Task: estimate the DFT-r2SCAN result for MgBCH in P2/m.
Answer: cell volume 150.9 Å³, number of formula units Z 4 and volume per atom 9.430 Å³

Task: estimate the DFT-HSE06 result for CaCu<sub>4</sub>P<sub>2</sub> in R-3m.
Answer: cell volume (hexagonal axes) 316.4 Å³, number of atoms in the cell 21 and volume per atom 15.06 Å³

Task: estimate the DFT-HSE06 result for Ta<sub>4</sub>Ga<sub>3</sub>Al in Pmm2.
Answer: cell volume (8 atoms) 130.2 Å³

Q: What does r2SCAN+D3(BJ) give for wurtzite InP?
A: The cell volume (Z = 2) is 101.6 Å³.

Q: What does HSE12s give for SrPtGaSn<sub>2</sub> in Fmm2?
A: The cell volume is 482.9 Å³ and the number of formula units Z is 4.

Task: estimate the DFT-HSE06 result for Ba<sub>2</sub>ScAgO<sub>4</sub> in P4/mmm.
Answer: cell volume (Z = 1) 143.3 Å³ and volume per atom 17.91 Å³

Q: What does DFT-r2SCAN give for LuAu<sub>2</sub>Cd in Fm-3m?
A: The cell volume is 319.4 Å³, the number of atoms in the cell is 16 and the volume per atom is 19.96 Å³.

Q: What does DFT-r2SCAN give for CuCd<sub>2</sub>O<sub>3</sub> in Immm?
A: The cell volume is 144.4 Å³ and the number of formula units Z is 2.

Q: What does DFT-r2SCAN give for Ho<sub>2</sub>MgGe<sub>2</sub> in P4/mbm?
A: The cell volume is 218.4 Å³ and the number of formula units Z is 2.

Task: estimate the rVV10 result for HfPtSSe3 in Pm.
Answer: cell volume 138.4 Å³, number of formula units Z 1 and volume per atom 23.07 Å³

Task: estimate the rVV10 result for GaS in Cm.
Answer: cell volume 178.7 Å³ and number of formula units Z 4

Task: estimate the DFT-r2SCAN result for Ta3IrGe2C in Fd-3m.
Answer: cell volume (Z = 16) 1604 Å³